Computed values

## Cs3Sc2AlSb3H3 (R3)
PET-MAD-S 1.6+D3(BJ) (machine-learned potential) results
atomic volume: 30.9 Å³ per atom

## Cu$_3$HfTe$_4$ (P-43m)
rev-vdW-DF2 results
ρ: 6.98 g cm⁻³
energy above the convex hull of competing phases: 41 meV atom⁻¹
DOS at E$_F$: 0.72 per eV per atom

## Sc$_2$PdPt$_2$Zn (Ibam)
r2SCAN meta-GGA results
N(E$_F$) with SOC: 0.46 per eV per atom

## AgAu$_8$Zn$_2$ (C2/m)
r2SCAN meta-GGA results
bulk modulus: 138 GPa

## ScIn(BO$_3$)$_2$ (R-3), $\mathrm{Zr_{Sc}}$
r2SCAN with HSE06 band edges results
remark: further charges may be stable
number of unpaired spins in charge state +1: 0.00
number of unpaired spins in charge state 0: 1

## ZnHgS$_2$ (Pmn2$_1$), +0.75% equibiaxial strain in (001)
HSE06 hybrid DFT results
lowest zone-center optical phonon frequency (negative if imaginary): 20.97 1/cm

## BaCa$_2$P$_2$ (P-3m1), T = 300 K
r2SCAN+rVV10 results
κ$_{ph}$ ∥ a: 4.6 W/m-K
lattice thermal conductivity along [010]: 4.6 W/m-K
κ$_L$ along c: 3.5 W/m-K

## C$_{14}$H$_{11}$GdN$_2$O$_{11}$ (P-1)
r2SCAN+rVV10 results
electron effective mass m*: 6.80 m₀